Computed values

IrPdGe2 (space group Pmn21, No. 31) | r2SCAN | electron occupation of the 5d subshell per iridium atom 8.1 | normalized first moment of the occupied Ir 5d projected density of states about EF -3.20 eV | electron occupation of the 4d subshell per palladium atom 9.2 | normalized first moment of the occupied Pd 4d projected density of states about EF -4.11 eV | electron occupation of the 4s subshell per germanium atom 1.4 | normalized first moment of the occupied Ge 4s projected density of states about EF -9.28 eV